crystal  space group  method  result  measured
AgSrLiC$_{4}$  P1, #1  r2SCAN  density ρ 3.66 g/cm3; energy relative to competing phases 337 meV/atom; cohesive energy 5.03 eV/atom  -
Mo$_{2}$LiO$_{4}$  R3m, #160  r2SCAN  density ρ 5.89 g/cm3; energy relative to competing phases 38 meV/atom; cohesive energy 5.53 eV/atom; electronic DOS g(E$_{F}$) 0.06 per eV per atom  -
IrCuAl2  P-6m2  PBEsol  density ρ 9.307 g/cm3; mean nearest-neighbour (NN) spacing 2.572 angstrom; length of lattice vector a 2.835 angstrom; cell length c 7.940 angstrom; average nearest-neighbor distance at the 12-coordinate Ir site 2.705 angstrom  -
S$_{2}$N$_{2}$  P2$_{1}$/c, #14  r2SCAN+D4  density ρ 2.30 g/cm3; energy relative to competing phases 717 meV/atom  density = 2.2 g/cm³ (monoclinic)
Lu3NS3  P63/m  r2SCAN  density ρ 6.85 g/cm3; energy relative to competing phases 127 meV/atom; cohesive energy 5.90 eV/atom  -
Rb2NiFeCl6  P4/mmm  r2SCAN+U+rVV10  density ρ 3.53 g/cm3; energy relative to competing phases 27 meV/atom  -
LiNb2O5(OH)  P1  r2SCAN+rVV10  density ρ 4.53 g/cm3; energy relative to competing phases 22 meV/atom; cohesive energy 6.05 eV/atom  -
Zn$_{2}$CuKS$_{3}$  P4$_{2}$/mmc, #131  r2SCAN  density ρ 3.75 g/cm3; energy relative to competing phases 92 meV/atom; cohesive energy 3.22 eV/atom  -
YCuGa  P63/mmc  r2SCAN  density ρ 6.43 g/cm3; cohesive energy 4.18 eV/atom; electronic DOS g(E$_{F}$) 0.52 per eV per atom  -
Mn2Ga5  P4/mbm  PBE  density ρ 7.27 g/cm3; energy relative to competing phases 43 meV/atom; cohesive energy 3.10 eV/atom; electronic DOS g(E$_{F}$) 0.44 per eV per atom  -
Ag$_{2}$NaSb  I$\bar{4}$2d, #122  r2SCAN+rVV10  density ρ 5.62 g/cm3; cohesive energy 2.49 eV/atom; electronic DOS g(E$_{F}$) 0.004 per eV per atom  -
Hf$_{2}$CrMn$_{2}$N$_{5}$  P2$_{1}$/m, #11  r2SCAN+rVV10  density ρ 9.01 g/cm3; energy relative to competing phases 52 meV/atom; cohesive energy 6.06 eV/atom  -
Zr$_{4}$NiS$_{8}$  P2$_{1}$/m, #11  r2SCAN  density ρ 4.12 g/cm3; energy relative to competing phases -4 meV/atom; cohesive energy 5.60 eV/atom  -
AcBe2F7  Cm  r2SCAN+rVV10  density ρ 5.44 g/cm3; energy relative to competing phases 52 meV/atom; cohesive energy 5.70 eV/atom  -
Mg$_{10}$Ge$_{2}$Sb$_{2}$Te$_{3}$  C2, #5  PBE  density ρ 3.42 g/cm3; energy relative to competing phases 43 meV/atom; cohesive energy 2.54 eV/atom  -
Zn₂PbPI₃  Pm, #6  r2SCAN+rVV10  density ρ 5.37 g/cm3; energy relative to competing phases 102 meV/atom; cohesive energy 2.51 eV/atom  -